Simulation summary

r²SCAN run on MgAl2Si2 (space group P-3m1) finished: TDDFT absorption depth at 30.4 nm = 487.1 nm, TDDFT absorption depth at 58.4 nm = 193.2 nm, TD-DFT reflectivity R at λ = 30.4 nm = 0.09 %, TD-DFT reflectivity R at λ = 58.4 nm = 2.8 %, optical penetration depth at 30.4 nm divided by that at 58.4 nm = 2.5